Computed values

Tl2PuTa3O12 (R-3m) / r2SCAN+U / formation energy -2.6 eV/atom
N8Si3Sn3 (R-3m) / RPA@r2SCAN / formation energy -0.4 eV/atom
AlCr2Mn (P4mm) / r2SCAN / formation energy -0.1 eV/atom
BeCrNaTe3 (Cmcm) / r2SCAN+rVV10 / formation energy -0.6 eV/atom
ZrAl3-type InPd3 (I4/mmm) / r2SCAN / formation energy -0.5 eV/atom
LiSSb (P2_1/m) / PBEsol / formation energy -0.7 eV/atom
CsK3NiO4 (Cm) / PBEsol / formation energy -1.1 eV/atom
In4SSe5 (C2/m) / PET-OMAD-S (machine-learned potential) / formation energy -0.4 eV/atom